Computed values

[r²SCAN+SOC] Ba2Zr3O8 (space group C2/m), free holes: maximum S²σ/τ at 300 K = 21 ×10¹⁰ W/(m K² s), maximum S²σ/τ at 600 K = 30 ×10¹⁰ W/(m K² s), maximum S²σ/τ at 900 K = 30 ×10¹⁰ W/(m K² s)
[r²SCAN+SOC] BaCaTaN3 (space group Cmcm), free holes: maximum S²σ/τ at 300 K = 42 ×10¹⁰ W/(m K² s), maximum S²σ/τ at 600 K = 84 ×10¹⁰ W/(m K² s), maximum S²σ/τ at 900 K = 110 ×10¹⁰ W/(m K² s)
[r²SCAN+SOC] Na3As-type Na3P, free holes (remark: The undoped crystal's own electrons and holes change the coefficient by 10 μV/K or more up to 10¹⁸ per cm³ at 900 K, and the second set's often at heavier doping and lower temperature too. Those values hang on the gap, and on giving electrons and holes the same relaxation time. r2SCAN usually makes a gap too narrow. HSE06 gives these bands a gap of 1.08 eV): maximum S²σ/τ at 300 K = 19 ×10¹⁰ W/(m K² s), maximum S²σ/τ at 600 K = 47 ×10¹⁰ W/(m K² s), maximum S²σ/τ at 900 K = 65 ×10¹⁰ W/(m K² s)
[r²SCAN+SOC] beta-GaS (space group P63/mmc), free holes: maximum S²σ/τ at 300 K = 7.7 ×10¹⁰ W/(m K² s), maximum S²σ/τ at 600 K = 17 ×10¹⁰ W/(m K² s)
[r²SCAN+SOC] ZnInGaO4 (space group Cmcm), electrons: maximum S²σ/τ at 300 K = 1.9 ×10¹⁰ W/(m K² s), maximum S²σ/τ at 600 K = 5.3 ×10¹⁰ W/(m K² s), maximum S²σ/τ at 900 K = 9.6 ×10¹⁰ W/(m K² s)
[r²SCAN+SOC] La2Ta2O7F2 (space group C2/m), free holes: maximum S²σ/τ at 300 K = 13 ×10¹⁰ W/(m K² s), maximum S²σ/τ at 600 K = 17 ×10¹⁰ W/(m K² s), maximum S²σ/τ at 900 K = 22 ×10¹⁰ W/(m K² s)
[r²SCAN+SOC] Y2Cu2O2SeS (space group P4mm), electron transport: maximum power factor divided by relaxation time at 600 K with a Seebeck coefficient magnitude of at least 100 μV/K = 6.6 ×10¹⁰ W/(m K² s)
[HSE06+SOC] SrAu2SnSe4 (space group I222), electrons: maximum S²σ/τ at 300 K = 12 ×10¹⁰ W/(m K² s), maximum S²σ/τ at 600 K = 23 ×10¹⁰ W/(m K² s), maximum S²σ/τ at 900 K = 28 ×10¹⁰ W/(m K² s)
[r²SCAN+SOC] SrHfO3 (space group R-3c), electron transport: maximum power factor divided by relaxation time at 300 K with a Seebeck coefficient magnitude of at least 100 μV/K = 7.4 ×10¹⁰ W/(m K² s), maximum power factor divided by relaxation time at 600 K with a Seebeck coefficient magnitude of at least 100 μV/K = 30 ×10¹⁰ W/(m K² s)
[HSE06+SOC] BaIn2As2 (space group P2/m), free holes: maximum S²σ/τ at 300 K = 4.0 ×10¹⁰ W/(m K² s), maximum S²σ/τ at 600 K = 9.1 ×10¹⁰ W/(m K² s), maximum S²σ/τ at 900 K = 15 ×10¹⁰ W/(m K² s)
[r²SCAN+SOC] wolframite-type InVO4, electron transport: maximum S²σ/τ at 300 K = 9.9 ×10¹⁰ W/(m K² s), maximum S²σ/τ at 600 K = 23 ×10¹⁰ W/(m K² s), maximum S²σ/τ at 900 K = 30 ×10¹⁰ W/(m K² s)
[HSE06+SOC] ordered MgSe0.2S0.8 (space group I4/mmm), free holes: maximum S²σ/τ at 300 K = 11 ×10¹⁰ W/(m K² s), maximum S²σ/τ at 600 K = 33 ×10¹⁰ W/(m K² s), maximum S²σ/τ at 900 K = 56 ×10¹⁰ W/(m K² s)
[r²SCAN+SOC] Be2SnGeAs4 (space group I-4), holes (remark: The undoped crystal's own electrons and holes change the coefficient by 10 μV/K or more up to 10¹⁸ per cm³ at 900 K, and the second set's often at heavier doping and lower temperature too. Those values hang on the gap, and on giving electrons and holes the same relaxation time. r2SCAN usually makes a gap too narrow. HSE06 gives these bands a gap of 1.19 eV): maximum S²σ/τ at 300 K = 7.2 ×10¹⁰ W/(m K² s), maximum S²σ/τ at 600 K = 27 ×10¹⁰ W/(m K² s), maximum S²σ/τ at 900 K = 55 ×10¹⁰ W/(m K² s)
[HSE06+SOC] BaMg5Si3 (space group Cmcm), free holes: maximum S²σ/τ at 300 K = 9.3 ×10¹⁰ W/(m K² s), maximum S²σ/τ at 600 K = 25 ×10¹⁰ W/(m K² s), maximum S²σ/τ at 900 K = 42 ×10¹⁰ W/(m K² s)
[HSE06+SOC] LiMg(NH3)2(BH4)3 (space group P63/m), free holes (remark: The holes are so heavy that they may hop rather than move in bands, which the calculation assumes): maximum S²σ/τ at 300 K = 10 ×10¹⁰ W/(m K² s), maximum S²σ/τ at 600 K = 13 ×10¹⁰ W/(m K² s), maximum S²σ/τ at 900 K = 15 ×10¹⁰ W/(m K² s)
[r²SCAN+SOC] CdI2-type SiS2, electron transport: maximum S²σ/τ at 300 K = 29 ×10¹⁰ W/(m K² s), maximum S²σ/τ at 600 K = 67 ×10¹⁰ W/(m K² s), maximum S²σ/τ at 900 K = 100 ×10¹⁰ W/(m K² s)